According to r2SCAN, Ti5Co7 (space group No. 164) (remark: doubtful) has a conventional cell volume of 153.9 Å³, a number of atoms in the cell of 12 and a volume per atom of 12.82 Å³.
At the PBE level, CaCuSb (space group No. 194) shows a conventional cell volume of 142.4 Å³ and a number of formula units Z of 2.